A sheet of Hf2SnSe5Te (Cm) (1 layer) was studied in r²SCAN+D3(BJ), where its ΔEf equals -1.00 eV atom⁻¹. Ag4Mo (I4/mmm) was studied in GGA-PBEsol, where its ΔEf equals 0.23 eV atom⁻¹. PdFe2Sc6 (Immm) was studied in r2SCAN meta-GGA, where its ΔEf equals -0.19 eV atom⁻¹. Within r2SCAN meta-GGA, ZrSc2Se4 (C2/m) is found to have a ΔEf of -1.79 eV atom⁻¹. Within r2SCAN meta-GGA, Cu3La8O16 (P-1) is found to have a ΔEf of -2.91 eV atom⁻¹. C5H5ClCuN2O3 (C2/c) was studied in r²SCAN+rVV10, where its ΔEf equals -0.46 eV atom⁻¹. Within HSE06 hybrid DFT, hafnium indium carbide MAX phase (P63/mmc) is found to have a ΔEf of -0.81 eV atom⁻¹. Within GGA-PBEsol, LaZrAs (P4/nmm) is found to have a ΔEf of -1.02 eV atom⁻¹. Within MACE-MPA-0 (machine-learned potential), RuMoNbZr (F-43m) is found to have a ΔEf of -0.27 eV atom⁻¹. Within PET-OMat-S (machine-learned potential), Pb2SnSTe2 (C2/m) (C2/m atomic arrangement) is found to have a ΔEf of -0.39 eV atom⁻¹. half-Heusler zirconium nickel tin was studied in LAK, where its ΔEf equals -0.61 eV atom⁻¹. pyrite FeS2 (Pa-3) was studied in vdW-DF2, where its ΔEf equals -0.45 eV atom⁻¹. Experimentally, it has a formation enthalpy of -172 kJ/mol (pyrite, 298 K). Within OFR2, InZnBa (C2/m) (remark: doubtful: it includes the strain energy of another functional's geometry) is found to have a ΔEf of -0.39 eV atom⁻¹. Cu2ZnSiS4 (Pmn21) was studied in B3LYP, where its ΔEf equals -0.71 eV atom⁻¹. AgCuPt12Zr2 (I4/mmm) was studied in PET-OMAD-S (machine-learned potential), where its ΔEf equals -0.57 eV atom⁻¹. C7H14INaO6 (C2221) was studied in r²SCAN+rVV10, where its ΔEf equals -0.59 eV atom⁻¹.